- MnV2Te4 (manganese vanadium telluride) (C2/m, No. 12): DFT (r2SCAN) (remark: metallic, and in good metals electrons carry most of the heat) ratio of bulk to shear moduli (K/G) 1.91, longitudinal acoustic velocity 3.78 km/s, transverse sound velocity 2.10 km/s, average acoustic velocity 2.34 km/s, Debye temperature 237 K, κ_L,min 0.52 W m⁻¹ K⁻¹
- Nb14VMo (P4/mmm): DFT (r2SCAN) (remark: metallic, and in good metals electrons carry most of the heat) ratio of bulk to shear moduli (K/G) 5.71, longitudinal acoustic velocity 5.03 km/s, transverse sound velocity 1.89 km/s, average acoustic velocity 2.15 km/s, Debye temperature 246 K, κ_L,min 0.72 W m⁻¹ K⁻¹